| Formula | Space group | Case | Functional | Remark | Result |
|---|---|---|---|---|---|
| CrCaSi2O6 | C2/c, monoclinic | - | r²SCAN+U | - | avg. spin mag. moment per Cr (own + induced) 4 μ_B |
| AgY3O6 | P-1, triclinic | neutral V_O defect, O-rich | r²SCAN | - | defect formation enthalpy ΔH_f 2.18 eV |
| non-crystalline SnO2-In2O3-Al2O3 (20.8 mol% In2O3 and 13.4 mol% Al2O3, balance SnO2) | - | - | r²SCAN+rVV10 | a learned potential made the glass | high-frequency dielectric constant ε_∞ 4.09; total static dielectric constant 14.4 |
| CaP | P-62m, hexagonal | - | HSE06 + spin-orbit coupling | - | thermopower S (undoped, T = 600 K) -240 μV K⁻¹; thermopower S (undoped, T = 900 K) -159 μV K⁻¹ |